Simulation summary

Q: What does r2SCAN give for Ag2AlSnS4 in I-4?
A: The E_above_hull is 99 meV per atom, the cohesive energy (E_coh) is 3.59 eV/atom, the density of states at the Fermi level is 0.16 per eV per atom, the band-structure Sommerfeld coefficient γ_band is 2.96 mJ/(mol K²), the density ρ is 4.27 g/cc and the ΔEf with SOC is -0.538 eV/atom.

Task: estimate the r²SCAN, harmonic, at constant volume result for SrC₂ (strontium carbide) in No. 13.
Answer: r2SCAN harmonic phonon heat capacity at 298 K 54.0 J/(mol K)

Q: What does r2SCAN give for Ce3 Ni1 S7 Si1 in No. 173?
A: The E_above_hull is 8 meV per atom, the cohesive energy (E_coh) is 5.29 eV/atom, the density of states at the Fermi level is 0.39 per eV per atom, the band-structure Sommerfeld coefficient γ_band is 11.0 mJ/(mol K²) and the density ρ is 4.68 g/cc.

Task: estimate the PBEsol+DMFT result for Pt3AgRu4 in P2/m.
Answer: Sommerfeld coefficient 26.096 mJ/(mol K²)

Q: What does r2SCAN give for U₄Ru₇As₆ (uranium ruthenium arsenide) in No. 229?
A: The E_above_hull is 0.0 meV per atom, the cohesive energy (E_coh) is 5.61 eV/atom, the density of states at the Fermi level is 0.45 per eV per atom, the band-structure Sommerfeld coefficient γ_band is 18.0 mJ/(mol K²), the density ρ is 12.04 g/cc and the ΔEf with SOC is -0.734 eV/atom.

Q: What does r2SCAN give for LaMgGa₂Al intermetallic in No. 119?
A: The E_above_hull is 0.0 meV per atom, the cohesive energy (E_coh) is 3.54 eV/atom, the density of states at the Fermi level is 0.47 per eV per atom, the band-structure Sommerfeld coefficient γ_band is 5.55 mJ/(mol K²) and the density ρ is 5.12 g/cc.

Task: estimate the r²SCAN, quasi-harmonic to first order, at constant pressure, with the electrons' part, if any result for TcMn₃Si₄ (technetium manganese silicide) in No. 146.
Answer: r2SCAN isobaric heat capacity at room temperature 178.4 J/(mol K)

Task: estimate the r2SCAN result for BiInSe2 in R-3m.
Answer: wavenumber of the lowest-lying optical phonon at the Brillouin zone centre (negative if imaginary) 44.63 cm⁻¹, average linear thermal expansion coefficient at room temperature 25.99 ppm/K, Grüneisen parameter at room temperature 1.994, Cp at room temperature 102.84 J/(mol K) and entropy at 298.15 K 200.28 J/(mol K)

Task: estimate the r2SCAN result for Ti₃Nb₂Mn intermetallic in No. 11.
Answer: E_above_hull 28 meV per atom, cohesive energy (E_coh) 5.04 eV/atom, density of states at the Fermi level 1.08 per eV per atom, band-structure Sommerfeld coefficient γ_band 15.30 mJ/(mol K²) and density ρ 6.31 g/cc

Task: estimate the r2SCAN result for Mg6 S1 Se5 in No. 12.
Answer: CV at 50 K 72 J/(mol K), CV at 100 K 182 J/(mol K), CV at 200 K 259 J/(mol K), CV at 298 K 281 J/(mol K), CV at 600 K 294 J/(mol K) and CV at 1000 K 298 J/(mol K)

Task: estimate the r2SCAN result for Cr1 Ge1 Mn2 Se6 in No. 146.
Answer: E_above_hull 108 meV per atom, cohesive energy (E_coh) 3.49 eV/atom, density of states at the Fermi level 0.26 per eV per atom, band-structure Sommerfeld coefficient γ_band 6.1 mJ/(mol K²) and density ρ 5.54 g/cc

Task: estimate the r²SCAN+rVV10 result for Mn1 S1 Te1 in No. 10.
Answer: E_above_hull 139 meV per atom, cohesive energy (E_coh) 3.61 eV/atom, density of states at the Fermi level 0.30 per eV per atom, band-structure Sommerfeld coefficient γ_band 2.13 mJ/(mol K²), density ρ 5.39 g/cc and ΔEf with SOC -0.597 eV/atom

Q: What does r²SCAN+rVV10 give for Au1 Ge3 Te4 Y8 in No. 166?
A: The E_above_hull is 51 meV per atom, the cohesive energy (E_coh) is 5.15 eV/atom, the density of states at the Fermi level is 0.46 per eV per atom, the band-structure Sommerfeld coefficient γ_band is 17.4 mJ/(mol K²), the density ρ is 6.21 g/cc and the ΔEf with SOC is -1.358 eV/atom.

Q: What does PBEsol+DMFT give for ordered Ni₃In₀.₅Al₀.₅ in No. 123?
A: The Sommerfeld coefficient is 22.448 mJ/(mol K²).

Q: What does r2SCAN give for SrLa₂Ni₂ intermetallic in No. 127?
A: The E_above_hull is 158 meV per atom, the cohesive energy (E_coh) is 3.85 eV/atom, the density of states at the Fermi level is 0.95 per eV per atom, the band-structure Sommerfeld coefficient γ_band is 11.15 mJ/(mol K²) and the density ρ is 6.04 g/cc.

Q: What does PBEsol+DMFT give for Co₄PtNi₃ intermetallic in No. 12 (-2.25% biaxial strain in the (100) plane)?
A: The Sommerfeld coefficient is 123.68 mJ/(mol K²).

Q: What does PET-OMAD-S (machine-learned potential) give for Al2 Ga1 P2 Sb1 in No. 44?
A: The wavenumber of the lowest-lying optical phonon at the Brillouin zone centre (negative if imaginary) is 70.41 cm⁻¹, the average linear thermal expansion coefficient at room temperature is 2.308 ppm/K, the Grüneisen parameter at room temperature is 0.302, the Cp at room temperature is 131.64 J/(mol K) and the entropy at 298.15 K is 166.98 J/(mol K).

Task: estimate the PBEsol result for ordered PbS₀.₅Se₀.₅ in No. 166.
Answer: wavenumber of the lowest-lying optical phonon at the Brillouin zone centre (negative if imaginary) 54.84 cm⁻¹, average linear thermal expansion coefficient at room temperature 18.42 ppm/K, Grüneisen parameter at room temperature 2.100, Cp at room temperature 50.44 J/(mol K) and entropy at 298.15 K 94.56 J/(mol K)

Q: What does r2SCAN give for Cr₅MnIr₆ intermetallic in No. 71?
A: The cohesive energy (E_coh) is 5.57 eV/atom, the density of states at the Fermi level is 1.14 per eV per atom, the band-structure Sommerfeld coefficient γ_band is 32.3 mJ/(mol K²), the density ρ is 14.93 g/cc and the ΔEf with SOC is -0.287 eV/atom.

Task: estimate the PBEsol+DMFT result for Nb4Mn6SiGe in P-3m1.
Answer: Sommerfeld coefficient 144.6 mJ/(mol K²)

Task: estimate the PBEsol+DMFT result for a (110) film of HfTi2Se (about 10 Å thick (on the ordered crystal's own axes)).
Answer: Sommerfeld coefficient 9.600 mJ/(mol K²)

Q: What does r2SCAN give for Sr₂AgZn₄Sn₃ intermetallic in No. 115?
A: The E_above_hull is 19 meV per atom, the cohesive energy (E_coh) is 2.60 eV/atom, the density of states at the Fermi level is 0.30 per eV per atom, the band-structure Sommerfeld coefficient γ_band is 7.0 mJ/(mol K²), the density ρ is 6.44 g/cc and the ΔEf with SOC is -0.384 eV/atom.

Q: What does PBEsol+DMFT give for Ni8Al2P in Immm?
A: The Sommerfeld coefficient is 20.68 mJ/(mol K²).

Task: estimate the PBEsol+DMFT result for Hf2VTe6 in C2/m.
Answer: Sommerfeld coefficient 62.802 mJ/(mol K²)

Q: What does r2SCAN give for Ag₈Zn₂In intermetallic in No. 12?
A: The E_above_hull is 13 meV per atom, the cohesive energy (E_coh) is 2.60 eV/atom, the density of states at the Fermi level is 0.25 per eV per atom, the band-structure Sommerfeld coefficient γ_band is 6.6 mJ/(mol K²) and the density ρ is 9.79 g/cc.

Task: estimate the r2SCAN result for Mg₅Ga₃ intermetallic in No. 65.
Answer: E_above_hull 53 meV per atom, cohesive energy (E_coh) 2.24 eV/atom, density of states at the Fermi level 0.32 per eV per atom, band-structure Sommerfeld coefficient γ_band 6.08 mJ/(mol K²) and density ρ 3.54 g/cc

Task: estimate the r²SCAN, harmonic result for Al4Si3O12 in I-42d.
Answer: r2SCAN first phonon gap ω_top/ω_bottom (no gap = 1) 1.16, ZPVE (r²SCAN) 99.6 meV per atom and vibrational entropy S_vib at 298 K (r2SCAN) 200 J/(mol K)

Task: estimate the r2SCAN result for Sr₂CaAl₂P₄ (strontium calcium aluminum phosphide) in No. 12.
Answer: CV at 50 K 46.8 J/(mol K), CV at 100 K 115.2 J/(mol K), CV at 200 K 180.0 J/(mol K), CV at 298 K 201.6 J/(mol K), CV at 600 K 218.7 J/(mol K) and CV at 1000 K 222.3 J/(mol K)

Q: What does r2SCAN give for Ti2Rh5P in Pbam?
A: The E_above_hull is 0.0 meV per atom, the cohesive energy (E_coh) is 5.87 eV/atom, the density of states at the Fermi level is 0.10 per eV per atom, the band-structure Sommerfeld coefficient γ_band is 1.92 mJ/(mol K²) and the density ρ is 9.77 g/cc.

Q: What does r2SCAN give for SrPd₇Sn₂P₂ (strontium palladium tin phosphide) in No. 12?
A: The E_above_hull is 111 meV per atom, the cohesive energy (E_coh) is 4.24 eV/atom, the density of states at the Fermi level is 0.39 per eV per atom, the band-structure Sommerfeld coefficient γ_band is 11.2 mJ/(mol K²), the density ρ is 8.28 g/cc and the ΔEf with SOC is -0.582 eV/atom.

Task: estimate the r2SCAN result for YCoZn11 in C2/m.
Answer: E_above_hull 31 meV per atom, cohesive energy (E_coh) 2.12 eV/atom, density of states at the Fermi level 0.36 per eV per atom, band-structure Sommerfeld coefficient γ_band 11.0 mJ/(mol K²) and density ρ 7.49 g/cc

Task: estimate the PBEsol result for A15 tantalum (Ta).
Answer: wavenumber of the lowest-lying optical phonon at the Brillouin zone centre (negative if imaginary) 32.57 cm⁻¹, average linear thermal expansion coefficient at room temperature 5.405 ppm/K, Grüneisen parameter at room temperature 1.465, Cp at room temperature 25.13 J/(mol K) and entropy at 298.15 K 41.81 J/(mol K)
When Ta (Im-3m) is measured, the Grüneisen parameter is 1.69. When Ta (bcc, Im-3m) is measured, the heat capacity is 25.9 J/(mol K) (293 K) and the standard entropy is 9.9 cal/(mol K). When Ta (body-centered cubic, Im-3m) is measured, the linear thermal expansion coefficient is 6.5 10⁻⁶/K.